Computed values

According to r2SCAN+rVV10, niobium tin platinum selenide (NbSnPtSe6) (space group R3) has a volume of 24.5 Å³ per atom.
At the r2SCAN+rVV10 level, magnesium beryllium sulfide (MgBeS2) (space group Pnma) shows a volume of 17.0 Å³ per atom.